DFT results

## CaY$_2$As$_2$ (100) surface [P4/mbm], 3.9 Å thin film
DFT (r2SCAN) results
WF: 3.19 eV

## Sr$_3$Al$_2$Sn$_2$ (101) surface [Immm], outermost layer Al, subsurface Al
DFT (r2SCAN) results
WF: 3.68 eV

## Fe$_2$Co$_4$ZnAl (111) surface [P4/mmm]
DFT (r2SCAN) results
WF: 4.29 eV

## L10 VPt (100) surface
DFT (r2SCAN) results
WF: 4.39 eV

## Ti4TaN4 [I4/m], (001) surface
DFT (r2SCAN) results
WF: 2.93 eV

## Pd$_5$Ga$_3$ (100) surface [Pbam], outermost layer Pd, subsurface Ga
DFT (r2SCAN) results
WF: 4.49 eV

## L11 NiCu (02$\bar{2}$1) surface [R$\bar{3}$m]
DFT (r2SCAN) results
WF: 4.69 eV

## Ba2YbReO6 [Fm-3m], (111) surface, ending in BaO3 over Re
DFT (r2SCAN) results
WF: 2.34 eV

## Cu$_2$SnSeS$_2$ (110) surface [Cmc2$_1$], outermost layer CuS, subsurface CuS
DFT (r2SCAN) results
WF: 5.62 eV

## B2 terbium bismuthide (111) surface
r2SCAN+rVV10 results
WF: 3.86 eV

## U$_2$Co$_2$In (110) surface [P4/mbm], outermost layer U, subsurface Co
DFT (r2SCAN) results
WF: 3.11 eV

## Co2Si3 [P-4c2], (102) surface, ending in Si over Si and Si
DFT (r2SCAN) results
WF: 4.76 eV

## Ti2PSe2, sheet, two layers, parallel, Se over Se
r2SCAN+D3(BJ) results
WF: 5.44 eV

## antiperovskite Co$_3$CuN (111) surface
DFT (r2SCAN) results
WF: 5.29 eV

## ordered Hf$_{2.5}$Zr$_{0.5}$N$_2$ (11$\bar{2}$) surface [C2/m]
DFT (r2SCAN) results
WF: 3.18 eV

## HfPtCuIn (110) surface [F$\bar{4}$3m], 4.6 Å thin film
HSEsol+SOC results
WF: 4.36 eV

## BiNi$_2$SnO$_6$ (10$\bar{1}$1) surface [R3], outermost layer a half-occupied layer of Bi, subsurface O
DFT (r2SCAN) results
WF: 4.68 eV

## BaRhSn$_4$ (010) surface [Cmcm]
RPBE results
WF: 3.83 eV

## PrRu2P2 [I4/mmm], (101) surface, ending in P over Ru
DFT (r2SCAN) results
WF: 4.68 eV

## Mn$_2$FeAl (111) surface [Pmmm], outermost layer Mn$_2$FeAl, subsurface Mn$_2$FeAl
DFT (r2SCAN) results
WF: 4.52 eV

## Mg2Au3Al [Cmmm], (110) surface, ending in Au over Mg, Au and Al
DFT (r2SCAN) results
WF: 4.38 eV

## PtGaO2 [R-3m], (01-12) surface, ending in O over PtGa
DFT (r2SCAN) results
WF: 4.79 eV

## Sn$_2$Te$_3$ (101) surface [Pnma], outermost layer a half-occupied layer of Te, subsurface Te, a half-occupied layer of Te and Sn
r2SCAN+rVV10 results
WF: 5.01 eV

## Sc$_3$RuSi$_3$ (101) surface [Pnma]
DFT (r2SCAN) results
WF: 3.58 eV